When ZnBeGe2As4 (I-4) is calculated with PBEsol, the lowest optical phonon at the zone centre (negative if imaginary) is 80.92 cm⁻¹, the mean lattice thermal conductivity at 300 K is 24.42 W/(m K), the lattice thermal conductivity across the c axis at 300 K is 25.13 W/(m K), the lattice thermal conductivity along the c axis at 300 K is 23.01 W/(m K) and the mean lattice thermal conductivity at 300 K with a single isotope of each element is 25.49 W/(m K).
When Ba2SrV2O8 (R-3m) is calculated with r²SCAN shifted to the HSE06 gap, the onset of direct absorption at 1 per μm is 5.56 eV, the calculated onset above band gap is 0.18 eV, the onset of direct absorption at 10 per μm is 5.69 eV, the direct absorption at 589 nm is 0.00 per μm and the efficiency of an ideal solar cell 0.5 μm thick by direct absorption is 0.0 %.
When Sn2Si7C (R3m) (+1.5% biaxial strain in the (0001) plane) is calculated with HSE06, the density of states within about 0.2 eV of the Fermi level is 0.035 states/eV per atom, the energy relative to the unstrained cell is 5.818 meV/atom and the mean in-plane stress, positive in tension is 2.980 GPa.
When ordered KNa0.5Li0.5Se (P-4m2) is calculated with GW (G₀W₀@r²SCAN), the calculated band gap is 4.26 eV.
We ran r2SCAN on Al2Co3Mg (P4/mmm) and found that its volume is 12.0 Å³/atom.
When Pt6WMg (P4/mmm) is calculated with r2SCAN, the states at Fermi level with spin-orbit coupling is 0.51 per eV per atom and the cohesive energy with spin-orbit coupling is 5.48 eV/atom.
We ran r²SCAN with HSE06 band edges on amorphous ZrO2 with a PbTi overlayer (remark: a learned potential made the glass; doubtful) and found that its hole barrier is 4.022 eV.
We ran r2SCAN on Ga3ZnPt12 (P4/mmm) and found that its mean Bader basin volume (Pt) is 16.5 Å³, its mean Bader basin volume (Zn) is 9.8 Å³ and its mean Bader basin volume (Ga) is 10.2 Å³.
When a vacancy on the P sublattice in orthorhombic silicon phosphide (Cmc2_1) (4a (0, 0.11, 0.35)) is calculated with r²SCAN+rVV10 with HSE06 band edges, the emission width at 300 K (electron capture at charge 0) is 0.25 eV.
We ran r2SCAN on PtMn3 (P-4m2) and found that its density is 10.25 g/cm³, its cohesive energy is 4.31 eV/atom and its states at Fermi level is 0.59 per eV per atom.
We ran r²SCAN+rVV10 on Fm-3m La(111) on Pmn21 Cu2CdGeS4(010) and found that its shortest distance across is 2.73 Å and its interface dipole is -1.21 eV.
We ran r2SCAN on GdLiK2H6 (Fm-3m) and found that its formation energy is -0.32 eV/atom.
We ran r2SCAN on Zr9O2N4 (P-3c1) and found that its bulk modulus is 199 GPa.
When C15H16INO3 (P21) is calculated with r²SCAN+rVV10, the nearest neighbours (C–H) is 1.08 Å, the nearest neighbours (C–O) is 1.20 Å, the nearest neighbours (C–C) is 1.39 Å, the nearest neighbours (C–N) is 1.40 Å and the nearest neighbours (C–I) is 2.12 Å.
We ran r2SCAN on GaCu2LaSi (I4mm) (remark: metallic, and in good metals electrons carry most of the heat) and found that its bulk over shear modulus is 1.74, its longitudinal sound speed is 5.15 km/s, its transverse sound speed is 2.94 km/s, its mean sound speed is 3.27 km/s, its Debye temperature is 373 K and its minimum lattice thermal conductivity is 0.90 W/(m K).
We ran r²SCAN+rVV10 on TaNbB4 (Pmma) (2 + 2 superlattice) and found that its calculated band gap is 0.00 eV.